| Compound | Symmetry | Method | Result |
|---|---|---|---|
| InN<sub>4</sub>Zr<sub>4</sub> | I4/mmm | r2SCAN | unit cell volume (Z = 2) 271.8 Å³ |
| H<sub>2</sub>Li<sub>5</sub>P | P4/mmm | PET-OMat-S+D3(BJ) (machine-learned potential) | unit cell volume (8 atoms) 98.63 Å³ |
| Bi<sub>2</sub>Hf<sub>6</sub>Mn | P-62m | r2SCAN | unit cell volume 195.9 Å³; number of atoms in the cell 9; volume per atom 21.77 Å³ |
| CdK<sub>2</sub>Sn | Cmcm | r2SCAN | unit cell volume 605.4 Å³; number of formula units Z 4 |
| In<sub>3</sub>LiNi<sub>6</sub>Sb<sub>3</sub> | P-6m2 | PBEsol | unit cell volume (Z = 1) 206.5 Å³ |
| FeMnO<sub>6</sub>SrY | Pc | r2SCAN+U | unit cell volume (Z = 2) 224.2 Å³ |
| Al<sub>7</sub>Pt<sub>3</sub> | Im-3m | r2SCAN | unit cell volume (40 atoms) 666.8 Å³ |
| Cd3HgSSe3 | Amm2 | r2SCAN | unit cell volume 449.9 Å³; number of atoms in the cell 16 |
| BiNi<sub>2</sub>U<sub>2</sub> | P4/mbm | r2SCAN | unit cell volume 205.6 Å³; number of atoms in the cell 10 |
| Sc2O2Se | Immm | r2SCAN | unit cell volume 166.8 Å³; number of formula units Z 2 |
| C<sub>4</sub>SnTa<sub>3</sub> | Pm | r2SCAN | unit cell volume 110.9 Å³; number of formula units Z 1 |
| potassium hexafluorostannate (K<sub>2</sub>SnF<sub>6</sub>) | P2<sub>1</sub>/c | r2SCAN | unit cell volume 356.8 Å³; number of formula units Z 2 |